Computed values

stannite-type CdCu2SnTe4 by CHGNet 0.3.0 (machine-learned potential) => unit cell volume 499.5 Å³, number of formula units Z 2
AgAu2ISe3Te (Cm) by PET-OMAD-S (machine-learned potential) => unit cell volume (Z = 2) 433.7 Å³